DFT results

formula	symmetry	theory	spin polarisation of a current along its best direction [%]	largest altermagnetic splitting [eV]	mean altermagnetic splitting [eV]	lead of the best altermagnetic order over the best other [meV per magnetic atom]
BaRuO4	P21, #4	r2SCAN meta-GGA	0.0	0.00	0.000	-10.9